r2SCAN shifted to the HSE06 gap predicts that Cu3PS4 (space group I-42m, no. 121) has a calculated optical absorption onset relative to Eg of 0.25 eV, a direct optical absorption onset E_onset at 10 μm⁻¹ of 2.66 eV, an α at 589 nm (direct transitions only) of 0.00 per μm and a photovoltaic efficiency limit of a 0.5 μm film from direct optical transitions of 13.2 %.
r2SCAN+rVV10 shifted to the HSE06 gap gives KBa2AcS4 (space group P2/m, no. 10) a calculated optical absorption onset relative to Eg of 0.65 eV, a direct optical absorption onset E_onset at 10 μm⁻¹ of 3.60 eV, an α at 589 nm (direct transitions only) of 0.00 per μm and a photovoltaic efficiency limit of a 0.5 μm film from direct optical transitions of 5.7 %.
r2SCAN shifted to the HSE06 gap predicts that RhGeTe (space group P2_1/c, no. 14) has a calculated optical absorption onset relative to Eg of 0.35 eV, a direct optical absorption onset E_onset at 10 μm⁻¹ of 1.27 eV, an α at 589 nm (direct transitions only) of 37 per μm and a photovoltaic efficiency limit of a 0.5 μm film from direct optical transitions of 17.3 %.
r2SCAN shifted to the HSE06 gap + spin-orbit coupling predicts that NaBi3O4I2 (space group Amm2, no. 38) has a calculated optical absorption onset relative to Eg of 0.26 eV, a direct optical absorption onset E_onset at 10 μm⁻¹ of 2.97 eV, an α at 589 nm (direct transitions only) of 0.00 per μm and a photovoltaic efficiency limit of a 0.5 μm film from direct optical transitions of 14.0 %.